Q: What does r2SCAN+rVV10 with HSE06 band edges give for InGaO3 (0001) on a Si2N2O (100) substrate?
A: The valence band offset Ev(film) − Ev(substrate) is -1.38 eV and the conduction band offset Ec(film) − Ec(substrate) is -4.73 eV.

Q: What does r2SCAN+rVV10 with HSE06 band edges give for ZnAl2O4 (100) on a SiGe (110) substrate, coincidence cell 2?
A: The valence band offset Ev(film) − Ev(substrate) is -5.21 eV and the conduction band offset Ec(film) − Ec(substrate) is -0.183 eV.

Task: estimate the HSE06 result for ZnSnP2 (100) on a ZnGeAs2 (100) substrate, coincidence cell 2 (remark: not checked against measurements).
Answer: valence band offset Ev(film) − Ev(substrate) -0.44 eV and conduction band offset Ec(film) − Ec(substrate) 0.24 eV

Task: estimate the r2SCAN+rVV10 with HSE06 band edges result for Si3Ge (110) [diamond structure (100)] on a MoO3 (100) substrate.
Answer: valence band offset Ev(film) − Ev(substrate) 2.68 eV and conduction band offset Ec(film) − Ec(substrate) 0.30 eV